Sr2ZrAlO6 (Fm-3m) by r²SCAN => cell volume 498.9 Å³, number of atoms in the cell 40, volume per atom 12.47 Å³
K2Sn2S5 (C2/c) by GGA-PBEsol => volume of the conventional unit cell 943.2 Å³, number of atoms in the cell 36, volume per atom 26.20 Å³
NaSrVO4 (Cmcm) by r²SCAN => conventional cell volume 428.4 Å³, number of formula units Z 4, volume per atom 15.30 Å³
PtGaSb (F-43m) by r²SCAN => volume of the conventional unit cell (12 atoms) 245.3 Å³, volume per atom 20.44 Å³
Na4MgGe2Se6 (C2) by r²SCAN => cell volume (26 atoms) 627.9 Å³, volume per atom 24.15 Å³
BaSrZr2O6 (Fm-3m) by GGA-PBEsol => volume of the conventional unit cell (40 atoms) 575.4 Å³
Ti3CdC2 (P6_3/mmc) by r²SCAN => volume of the conventional unit cell 160.1 Å³, number of atoms in the cell 12
WReS3Se (P3m1) by vdW-DF3-opt1 => conventional cell volume 108.6 Å³, number of formula units Z 1
CsMoCl4 (P4/mbm) by r2SCAN+rVV10 => unit-cell volume (Z = 2) 350.3 Å³, volume per atom 29.19 Å³
GaAsO4 (F-43m) by TM => conventional cell volume 519.2 Å³, number of atoms in the cell 24
Zr2NCl2 (R-3m) by rev-vdW-DF2 => unit-cell volume (hexagonal axes) 267.8 Å³, number of atoms in the cell 15
CaAuAs (F-43m) by LDA => unit cell volume 263.0 Å³, number of atoms in the cell 12